{"compound": "Fe7Co", "space_group": "P4/mmm", "method": "r2SCAN meta-GGA", "energy above hull [meV/atom]": 7, "cohesive energy [eV/atom]": 4.73, "states at Fermi level [per eV per atom]": 0.61, "unenhanced Sommerfeld coefficient [mJ/(mol K²)]": 11.44, "density [g/cm³]": 8.06}
{"compound": "hexagonal cesium neodymium oxide (CsNdO2)", "space_group": "P6_3/mmc", "method": "r2SCAN meta-GGA", "vibrational entropy (50 K) [J/(mol K)]": 16.4, "vibrational entropy (100 K) [J/(mol K)]": 44.4, "vibrational entropy (200 K) [J/(mol K)]": 91.2, "vibrational entropy (298 K) [J/(mol K)]": 125.2, "vibrational entropy (600 K) [J/(mol K)]": 191.2, "vibrational entropy (1000 K) [J/(mol K)]": 241.2}
{"compound": "cubic magnesium antimonide (Mg3Sb)", "space_group": "Pm-3m", "method": "r2SCAN meta-GGA", "energy above hull [meV/atom]": 135, "cohesive energy [eV/atom]": 2.11, "states at Fermi level [per eV per atom]": 0.37, "unenhanced Sommerfeld coefficient [mJ/(mol K²)]": 3.52, "density [g/cm³]": 3.61, "formation energy with spin-orbit coupling [eV/atom]": -0.187}
{"compound": "amorphous Ta50N30Si20", "method": "r2SCAN meta-GGA", "remark": "a learned potential made the glass", "vibrational entropy at 300 K [k_B per atom]": 3.08, "zero-point energy [meV/atom]": 53.9}